{"formula": "D03 Fe3Co", "sg": "Fm-3m, #225", "case": "point defect Si(i)", "xc": "r2SCAN meta-GGA", "ΔV_rel(Si_i) [Å^3]": 20.1, "change in total magnetization of the cell upon insertion of one Si atom [μ_B]": -0.03}